Compound & Space group & Theory & Result \\
\hline
Sn$_{8}$Se$_{5}$STe$_{2}$ & No. 22 & GGA-PBEsol & cell volume V (64 atoms) 1732 Å³; volume per atom 27.06 Å³ \\
K4HI3 & P4/mmm & PBE+D3 & unit cell volume (Z = 1) 325.5 Å³; volume per atom 40.69 Å³ \\